First-principles data

## CsAgOsBr6 (cesium silver osmium bromide) in P312
r2SCAN+rVV10 results
field gradient's asymmetry (Cs): 0.00
field gradient's asymmetry (Ag): 0.00

## LiMg(NH3)2(BH4)3 in P6_3/m
r2SCAN meta-GGA results
field gradient's asymmetry (B): 0.03
quadrupole coupling size (B): 0.180 MHz
highest NQR line (B): 0.090 MHz
field gradient Vzz (N): -6.51 ×10²¹ V/m²
field gradient's asymmetry (N): 0.00
quadrupole coupling size (N): 3.22 MHz

## YbRuIrGe2 (ytterbium ruthenium iridium germanide) in I-4m2
r2SCAN meta-GGA results
field gradient's asymmetry (Ru): 0.00
field gradient Vzz (Ge): 5.39 ×10²¹ V/m²
field gradient's asymmetry (Ge): 0.44

## RbK2Gd(PO4)2 in P-3m1
r2SCAN meta-GGA results
field gradient's asymmetry (Gd): 0.00
quadrupole coupling size (Gd): 75.5 MHz
highest NQR line (Gd): 37.8 MHz
field gradient Vzz (P): -3.12 ×10²¹ V/m²
field gradient's asymmetry (P): 0.00

## Mg-Fe-Pt compound Mg3FePt4 in P4/mmm
r2SCAN meta-GGA results
field gradient's asymmetry (Fe): 0.00

## chalcopyrite CuGaTe2 in I-42d
r2SCAN+rVV10 results
field gradient's asymmetry (Te): 0.73